Simulation summary

| crystal | space group | method | density [g/cm³] | energy above competing phases [meV/atom] | cohesive energy [eV/atom] |
|---|---|---|---|---|---|
| MgLu₂Te₄ | Fd3̄m | r2SCAN meta-GGA | 6.20 | 0 | 4.20 |